## As4 Ba1 Th3 (P6₃/mmc)
r2SCAN results
λ⟨ω²⟩ (r2SCAN): 57 meV²
logarithmic moment ω_log of the Eliashberg spectral function at the r2SCAN level: 12.6 meV
thermodynamic critical field Hc at 0 K: 0 mT